We ran HSE06 on W₂Hf in P6₃/mmc, #194 and found that its cell volume V is 218.4 Å³ and its number of atoms in the cell is 12.
We ran PBE on Ba2PCl in R-3m and found that its cell volume (hexagonal axes, Z = 3) is 431.4 Å³.
We ran rev-vdW-DF2 on rock-salt indium mononitride in Fm3̄m, #225 and found that its cell volume V is 105.1 Å³ and its number of atoms in the cell is 8.
We ran r2SCAN+rVV10 on chalcopyrite copper indium disulfide and found that its unit-cell volume (16 atoms) is 335.0 Å³.
We ran PBEsol on In₇AsSb₆ in R3m, #160 and found that its unit-cell volume (hexagonal axes, Z = 3) is 1415 Å³.
We ran r2SCAN+rVV10 on C34H24N6O10Zn2 in P-1 and found that its volume of the unit cell is 747.8 Å³, its number of formula units Z is 1 and its volume per atom is 9.840 Å³.
When Ag₆RbCsTe₄ in C2/m, #12 is calculated with rev-vdW-DF2, the cell volume V is 881.8 Å³ and the number of formula units Z is 2.
When MnFeCo2 in P4/mmm is calculated with r2SCAN, the cell volume is 45.92 Å³, the number of atoms in the cell is 4 and the volume per atom is 11.48 Å³.
We ran PBEsol on SiGe in Pmma, #51 and found that its volume of the conventional unit cell is 255.8 Å³ and its number of atoms in the cell is 12.
When CuZr₂Sb₃ in P4̄m2, #115 is calculated with r2SCAN, the unit cell volume is 133.1 Å³ and the number of atoms in the cell is 6.
When Au₂RhZr in P4/mmm, #123 is calculated with HSE06, the unit cell volume is 68.35 Å³ and the number of atoms in the cell is 4.
When SnMg₂Se₄ in Fd3̄m, #227 is calculated with HSE06, the unit cell volume is 1378 Å³ and the number of formula units Z is 8.